thallium thorium telluride (Tl2ThTe3) in C2/m; r²SCAN+rVV10; n(Te 5s) per atom summed over filled states 1.7; Te 5s-band center vs. VBM (occupied states) -10.51 eV; n(Te 5p) per atom summed over filled states 4.4; Te 5p-band center vs. VBM (occupied states) -1.99 eV
Li4CdTe3 in C2221, (311) surface; r²SCAN+rVV10; surface energy 0.37 J/m²
GaIn3TeSeS2 in Pm, SL with (m, n) = (1, 1); PBEsol+D3(BJ) (remark: doubtful: it includes the strain energy of another functional's geometry); ΔH_f -0.52 eV atom⁻¹
nickel rhodium telluride (Ni8RhTe8) in Fm-3m; DFT-r2SCAN; optical dielectric constant (real part, 633 nm) -4.6; imaginary part of the dielectric function at 633 nm 19
Ti2GeSi3 in C2221; DFT-r2SCAN; intraband plasma frequency Ω_p 5.2 eV; RMS Fermi speed 0.63 ×10⁶ m/s; density of states at the Fermi level for both spins 0.37 per eV per atom; electron–phonon coupling constant λ 0.33; electron-phonon coupling parameter for transport 0.34; phonon energy ħω where cumulative λ_tr(ω) reaches λ_tr/2 29 meV
Cu3AsTe4 in Pmn21; r²SCAN+rVV10; Cu–Te nearest-neighbor distance 2.52 Å; As–Te nearest-neighbor distance 2.65 Å
Ag(100)–ML antimonene interface; r²SCAN+rVV10; W_ad (unrelaxed) 0.863 J/m²; monolayer–substrate separation 2.57 Å; contact work function 4.36 eV; ΔE_vac on adding the sheet -0.216 eV
CoBr2·2H2O in C2/m; r²SCAN+U+rVV10; Weiss temperature θ_W 5.9 K; vs measured: Curie-Weiss temperature 0 K
strontium cobalt tantalum oxide (Sr2CoTaO6) in Fm-3m, O vacancy (VO), Δμ at the growth limit of lowest defect ΔH_f; r²SCAN with HSE06 band edges (remark: further charges may be stable); formation energy at the VBM for charge state +2 -2.65 eV; formation energy at the VBM for charge state +1 -0.78 eV; formation energy at the VBM for charge state 0 2.30 eV
La2CCl in R-3m; DFT-r2SCAN; ΔH_f -1.26 eV atom⁻¹
Sn4GaMg2Cu9Te16 in P-4; DFT-r2SCAN; ΔH_f -0.29 eV atom⁻¹
Mn4SiO4(TeO3)Br2 in P21/m; r²SCAN+U+rVV10 shifted to the HSE06 gap; long-wavelength limit of the optical refractive index n_∞ 1.98; optical permittivity ε_opt 3.90; n(589 nm) 2.03; Δn (long-wavelength limit) 0.117; Δn at 589 nm 0.136; V-number 24